Computed values

Task: estimate the PBE result for cubic AlPt₂Li in Fm3̄m, cubic.
Answer: calculated band gap 0.00 eV